Computed values

1. ordered Rb1.5K0.5AgSb (Pm): r²SCAN+rVV10 shear modulus 8.5 GPa, Young's modulus 22.3 GPa, Poisson ratio 0.31, density 4.35 g/cm³, hydrostatic bulk modulus 19.3 GPa, universal anisotropy index 2.2
2. CrNb3C4 (Pm-3m), -2% equibiaxial strain in (001): DFT-PBEsol lowest optical phonon at the zone centre (negative if imaginary) 161.8 cm⁻¹
3. B7N4As3 (I-4m2): DFT (r2SCAN) density 4.772 g/cm³, mean distance to the nearest neighbour 1.778 Å, lattice constant a 2.933 Å, lattice constant c 28.84 Å, mean distance from the As site to its 4 nearest neighbours 1.948 Å
4. C17H11MnN5S2 (C2/c): r²SCAN+rVV10 electron effective mass 1.80 m_e